First-principles data

hybrid DFT (HSE06) gives Cs2PdI2Br4 (101) (space group I4/mmm) (Cs termination above 2 Br, from the bulk band edges) a surface electron affinity (EA) of 4.5 eV.
DFT (LDA) predicts that MgCdZnS3 (100) (space group Imm2) (7.9 Å thick film) has a surface electron affinity (EA) of 4.3 eV.
DFT (r2SCAN) gives beta-SnWO4 (201) (O termination above O, Sn (out of SnO), O (out of SnO) and SnW, from the bulk band edges) a surface electron affinity (EA) of 2.9 eV.
DFT (r2SCAN) gives perovskite SrTaO2N (110) (space group I4/mcm) (Sr2O2 termination above O, from the bulk band edges) a surface electron affinity (EA) of 0.9 eV.
hybrid DFT (HSE06) predicts that inverse spinel MgIn2O4 (210) (space group P4_122) (a half layer of Mg2O4 termination above MgIn3O4, from the bulk band edges) has a surface electron affinity (EA) of 4.4 eV.
DFT (r2SCAN) predicts that the (110) surface of Ca5Te3O14 (space group Cmce) (ending in O over O and 2 O, from the bulk band edges) has a surface electron affinity (EA) of 5.4 eV.
hybrid DFT (HSE06) gives the (0001) surface of WMoSe4 (space group P-6m2) (ending in Se over W, from the bulk band edges) a surface electron affinity (EA) of 3.8 eV.
hybrid DFT (HSE06) gives the (001) surface of anti-Ruddlesden–Popper Ba4As2O (space group I4/mmm) (ending in Ba over As, from the bulk band edges) a surface electron affinity (EA) of 2.2 eV.
hybrid DFT (HSE06) gives Ti2Si2O7 (110) (space group C2/m) (2 O termination above Ti, from the bulk band edges) a surface electron affinity (EA) of 2.5 eV.
hybrid DFT (HSE06) gives C8H8CoN4O2S2 (010) (space group P2_1/c) (H termination above H and C, from the bulk band edges) a surface electron affinity (EA) of 3.1 eV.
r2SCAN+rVV10 gives the (10-10) surface of K6HgSe4 (space group P63mc) (ending in K over 2 K, from the bulk band edges) a surface electron affinity (EA) of 1.4 eV.
DFT (r2SCAN) predicts that Al4N3P (11-20) (space group P3m1) (4.9 Å thick film) has a surface electron affinity (EA) of 3.4 eV.
DFT (r2SCAN) predicts that Pb2CdSeTe2 (11-20) (space group P3m1) (8.7 Å thick film) has a surface electron affinity (EA) of 3.8 eV.
hybrid DFT (HSE06) gives YMgScSe4 (001) (space group Imma) (a half layer of Mg termination above 2 Se, from the bulk band edges) a surface electron affinity (EA) of 3.7 eV.
DFT (r2SCAN) gives Ga2SnO4 (010) (space group Ama2) (Sn termination above 2 O, from the bulk band edges) a surface electron affinity (EA) of 2.4 eV.
DFT (r2SCAN) gives Sr2InTaO6 (11-1) (space group C2/m) (Sr1.5O1.5 (out of Sr2O2) termination above O, from the bulk band edges) a surface electron affinity (EA) of 0.0 eV.
hybrid DFT (HSE06) predicts that the (100) surface of In4AsP3 (space group Amm2) (ending in In2P2 over In2AsP, from the bulk band edges) has a surface electron affinity (EA) of 4.3 eV.
r2SCAN+U predicts that NiV2O6 (010) (space group P-1) (3 O termination above V, from the bulk band edges) has a surface electron affinity (EA) of 5.7 eV.
hybrid DFT (HSE06) gives Ba3CaSi2 (010) (space group Ibam) (Ba termination above Si, from the bulk band edges) a surface electron affinity (EA) of 1.6 eV.
DFT (r2SCAN) gives NiGaCr4Se8 (100) (space group F-43m) (a half layer of Ni termination above Cr2Se4, from the bulk band edges) a surface electron affinity (EA) of 5.0 eV.
hybrid DFT (HSE06) predicts that the (001) surface of reidite (ZrSiO4) (space group I41/a) (ending in 2 O over ZrSi, from the bulk band edges) has a surface electron affinity (EA) of 2.8 eV.
hybrid DFT (HSE06) predicts that Ba4Bi2O (103) (space group I4mm) (Ba termination above O, from the bulk band edges) has a surface electron affinity (EA) of 1.9 eV.
r2SCAN+rVV10 gives Sn4Se3S (102) (space group Pm) (S termination above Se, from the bulk band edges) a surface electron affinity (EA) of 4.3 eV.
DFT (r2SCAN) gives Ti3Pt4Bi2Sb2 (101) (space group I-42m) (Bi termination above Pt, from the bulk band edges) a surface electron affinity (EA) of 3.8 eV.
hybrid DFT (HSE06) predicts that orthorhombic BiF3 (001) (F (out of 3 F) termination above 2 F (out of 3 F) and Bi, from the bulk band edges) has a surface electron affinity (EA) of 2.7 eV.
hybrid DFT (HSE06) gives an ultrathin sheet of Hf2S3Se an electron affinity (EA) of 4.9 eV.
hybrid DFT (HSE06) predicts that the (11-20) surface of La6WO12 (space group R-3) (ending in La over O, from the bulk band edges) has a surface electron affinity (EA) of -0.1 eV.
r2SCAN+U predicts that Fe2(SeO3)3 (10-11) (space group P6_3/m) (O termination above Se, from the bulk band edges) has a surface electron affinity (EA) of 4.4 eV.
HLE16 gives the (010) surface of LaScNiS3 (space group P21/m) (7.5 Å film) a surface electron affinity (EA) of 5.2 eV.
r2SCAN+U+rVV10 predicts that β-Ni(OH)2 (01-13) (H (out of NiH2) termination above O, NiH (out of NiH2) and O, from the bulk band edges) has a surface electron affinity (EA) of 0.7 eV.
DFT (r2SCAN) predicts that the (10-10) surface of Mg2SiO4 (space group P-3m1) (ending in half a plane of Mg over 2 O, from the bulk band edges) has a surface electron affinity (EA) of -2.0 eV.
hybrid DFT (HSE06) predicts that AlSbO4 (100) (space group I4_1md) (O termination above AlSbO2, from the bulk band edges) has a surface electron affinity (EA) of 5.6 eV.